{"compound": "GdCu4Tl", "space_group": "F-43m", "method": "r2SCAN meta-GGA", "DOS at EF [per eV per atom]": 0.010}